HSE06+D3 gives orthorhombic C6H18AlCl3N2 (Pnma) (+2% uniaxial strain along [100]) a d$_{max}$ from Al to its first coordination shell of 2.185 angstrom and a ⟨ε$_⊥$⟩ of -0.648 %.

r2SCAN meta-GGA gives Al$_3$In$_2$N$_5$ (C2/m) (biaxial ε$_∥$ = +1%, (001) plane) a d$_{max}$ from Al to its first coordination shell of 2.264 angstrom and a strain along the (001) plane normal of -0.818 %.